Calculations on the neodymium titanium telluride NdTiTe3 in Pnma, #62 with HSE06+D3 (remark: 4f levels left out) yield a calculated band gap of 0.00 eV.

Calculations on HfZrCoRh in F-43m with r2SCAN meta-GGA yield a N(E_F) including spin-orbit coupling of 0.66 per eV per atom and an atomization energy per atom with SOC of 5.96 eV per atom.